| Crystal | Symmetry | Case | Method | Remark | Result |
|---|---|---|---|---|---|
| cubic Sc-Ru-Al compound Sc<sub>2</sub>RuAl | Fm-3m, No. 225 | - | r2SCAN | - | permittivity at 633 nm (ε1) 8.7; permittivity at 633 nm (ε2) 15 |
| monoclinic strontium lutetium bismuth oxide Sr<sub>2</sub>LuBiO<sub>6</sub> | C2/m, No. 12 | - | r2SCAN | - | shear modulus (Hill average) 66.93 GPa; Young's modulus (Hill average) 172.2 GPa; Poisson's ratio (Hill average) 0.287; longitudinal speed of sound in a polycrystal 5.494 km/s; transverse speed of sound in a polycrystal 3.004 km/s |
| tetragonal Pd<sub>2</sub>SbO<sub>6</sub> | P4<sub>2</sub>/mnm, No. 136 | - | r2SCAN | - | states at the Fermi level per eV per atom of its element (Pd 4d) 0.47; states at the Fermi level per eV per atom of its element (Sb 5s) 0.060; states at the Fermi level per eV per atom of its element (Sb 5p) 0.025; states at the Fermi level per eV per atom of its element (O 2p) 0.094 |
| Hg2MgZnSe4 | C2 | - | HSE06 | - | volume 26.9 Å³ per atom |
| chalcopyrite GaLiTe<sub>2</sub> | - | - | r2SCAN+rVV10 and r2SCAN | signs depend on the cell's orientation | piezoelectric strain coefficient (d14) -0.1 pC/N; piezoelectric strain coefficient (d36) 1.6 pC/N |
| cubic Fe-Ni-Ga compound Fe<sub>2</sub>NiGa(110) surface | F-43m, No. 216 | 6.0 Å film | r2SCAN | - | surface energy 1.96 J/m² |
| trigonal tantalum tungsten molybdenum nitride Ta<sub>2</sub>WMoN<sub>4</sub> | P3m1, No. 156 | - | PBEsol+DMFT | - | largest lasting moment of a d shell in the paramagnet 0.062 μB; largest instantaneous moment of a d shell 1.651 μB; mass enhancement of the quasiparticles 1.053 |
| tetragonal gadolinium telluride GdTe<sub>2</sub>(111) surface | P4/nmm, No. 129 | Gd-terminated, with Te beneath | r2SCAN+rVV10 | - | work function 4.43 eV |
| NaLa2TaO6 | P21/c | electrons | r2SCAN with spin–orbit coupling | - | highest power factor over relaxation time (300 K) 8.9 ×10¹⁰ W/(m K² s); highest power factor over relaxation time (600 K) 13 ×10¹⁰ W/(m K² s); highest power factor over relaxation time (900 K) 12 ×10¹⁰ W/(m K² s) |
| film of monoclinic molybdenum dioxide (100) on orthorhombic zirconium monosilicide (001), lattice match 2 | - | - | r2SCAN+rVV10 | - | work of separation 2.56 J/m²; shortest distance across 2.04 Å; contact potential 0.693 eV |
| PrGeSi | Imma | - | r2SCAN | - | width of hyperbolic range 0.00 eV; mean interband ε2 from 800 to 2500 nm 43 |
| ruthenium aluminide (110) deposited on hafnium oxide (101) (tetragonal zirconia type) | - | - | r2SCAN+rVV10 | this method failed a lab check: a work of adhesion's change between two substrates | work of separation 1.46 J/m²; work of adhesion (at most twice the metal's surface energy) 1.46 J/m²; contact angle 117 degrees |